Computed values

[GGA-PBEsol] GeSi7 [Pmm2]: volume of the conventional unit cell (8 atoms) = 162.7 Å³, volume per atom = 20.34 Å³
[r2SCAN+rVV10] Ag2Cs2F5 [Imma]: volume of the conventional unit cell = 682.9 Å³, number of formula units Z = 4
[PET-OMat-S+D3(BJ) (machine-learned potential)] GaInN2 [P3m1]: volume of the conventional unit cell = 108.8 Å³, number of formula units Z = 2
[PET-MAD-S 1.6 (machine-learned potential)] Mg3AsBi [Pm]: volume of the conventional unit cell = 135.6 Å³, number of atoms in the cell = 5
[r2SCAN+rVV10] Al2HgMg4Te4Se4 [I-4m2]: volume of the conventional unit cell (30 atoms) = 902.1 Å³, volume per atom = 30.07 Å³
[SevenNet-0 (machine-learned potential)] B2 MnNi: volume of the conventional unit cell = 24.80 Å³, number of formula units Z = 1
[SevenNet-l3i5 (machine-learned potential)] YAgOSe [R-3m]: volume of the conventional unit cell (hexagonal axes, 24 atoms) = 459.5 Å³
[PET-OMat-S (machine-learned potential)] Hf6Sb2As [P-62m]: volume of the conventional unit cell (Z = 1) = 190.0 Å³